## La₂ScPt₄Sn₃ (space group P-4m2, No. 115)
r2SCAN results
unit cell volume (10 atoms): 227.8 Å³

## cubic RbPbBr3 (space group Pm-3m)
SCAN results
unit cell volume (5 atoms): 204.6 Å³
volume per atom: 40.93 Å³

## Th3P4-type La₃Se₄
optB88-vdW results
unit cell volume: 752.1 Å³
number of formula units Z: 4

## rocksalt vanadium nitride
r2SCAN+D3(BJ) results
unit cell volume (8 atoms): 68.08 Å³

## NiHf15O32 (space group P1)
r2SCAN results
unit cell volume (Z = 1): 534.7 Å³

## hP16-tungsten triboride (space group P6₃/mmc, No. 194)
r2SCAN results
unit cell volume (16 atoms): 146.4 Å³
volume per atom: 9.150 Å³

## alpha-vanadium pentoxide
PET-OMat-S+D3(BJ) (machine-learned potential) results
unit cell volume: 181.2 Å³
number of atoms in the cell: 14

## BC8 carbon
WC results
unit cell volume (16 atoms): 88.30 Å³

## InH₂Cl (space group P6/mmm, No. 191)
PET-OMAD-S (machine-learned potential) results
unit cell volume: 59.58 Å³
number of formula units Z: 1
volume per atom: 14.90 Å³

## Rb₂Bi₃Sc₂TiOs₃O₁₈ (space group P3, No. 143)
HSE06 results
unit cell volume: 387.1 Å³
number of formula units Z: 1

## yttrium sesquicarbide (Y₂C₃) (space group I-43d, No. 220)
SevenNet-0 (machine-learned potential) results
unit cell volume: 565.0 Å³
number of atoms in the cell: 40

## GeSi₃C₄ (space group Cm, No. 8)
PET-MAD-S 1.6 (machine-learned potential) results
unit cell volume: 172.0 Å³
number of formula units Z: 2

## CuBe3 (space group Pm-3n)
r2SCAN results
unit cell volume: 71.60 Å³
number of formula units Z: 2

## RhPt₃ (space group I4/mmm, No. 139)
optB88-vdW results
unit cell volume: 122.9 Å³
number of formula units Z: 2

## Na₂PtH₄ (space group I4/mmm, No. 139)
r2SCAN results
unit cell volume (14 atoms): 179.8 Å³

## CaGaAlSe2S2 (space group P21)
LDA results
unit cell volume: 327.5 Å³
number of formula units Z: 2

## BaLu₂O₄ (space group Pnma, No. 62)
r2SCAN results
unit cell volume: 415.2 Å³
number of atoms in the cell: 28

## SrMn₆B₄ (space group P-3m1, No. 164)
PBE results
unit cell volume: 145.9 Å³
number of atoms in the cell: 11

## Mn2TiTcO6 (space group P-1)
r2SCAN+U results
unit cell volume: 221.0 Å³
number of formula units Z: 2
volume per atom: 11.05 Å³

## copper(I) hexafluoroantimonate (CuSbF₆) (space group Fm-3m, No. 225)
r2SCAN results
unit cell volume (Z = 4): 524.8 Å³

## SnIrO₄ (space group P2/m, No. 10)
r2SCAN+rVV10 results
unit cell volume (78 atoms): 876.7 Å³

## ZrOHI (space group R-3m, No. 166)
HSE06+D3(BJ) results
unit cell volume (hexagonal axes, 24 atoms): 360.1 Å³

## Tl2SnS3 (space group C2/m)
HSE06 results
unit cell volume: 701.0 Å³
number of atoms in the cell: 24

## Ni2MnIn (space group P4/mmm)
SevenNet-0 (machine-learned potential) results
unit cell volume (Z = 1): 56.27 Å³

## GaAl4N5 (space group C2/m)
SevenNet-0 (machine-learned potential) results
unit cell volume: 170.9 Å³
number of formula units Z: 2

## CoC₄ (space group P-3m1, No. 164)
r2SCAN+rVV10 results
unit cell volume (Z = 8): 358.0 Å³
volume per atom: 8.950 Å³

## ZrNi₂Si₂ (space group I4/mmm, No. 139)
LDA results
unit cell volume (Z = 2): 131.1 Å³

## Sr2Rh3Zn (space group R-3m)
r2SCAN results
unit cell volume (hexagonal axes): 343.3 Å³
number of atoms in the cell: 18

## LaZnIn₂ (space group Cmcm, No. 63)
r2SCAN results
unit cell volume (Z = 4): 397.4 Å³
volume per atom: 24.84 Å³

## Ni₂GeSi (space group P2₁/m, No. 11)
MACE-MPA-0 (machine-learned potential) results
unit cell volume: 103.1 Å³
number of atoms in the cell: 8
volume per atom: 12.89 Å³

## rubidium aluminate (RbAlO₂) (space group Cmce, No. 64)
PBE results
unit cell volume (Z = 8): 558.4 Å³

## Fe₃Co₄Ni₃ (space group P3m1, No. 156)
PBEsol results
remark: doubtful
unit cell volume (10 atoms): 102.3 Å³
volume per atom: 10.23 Å³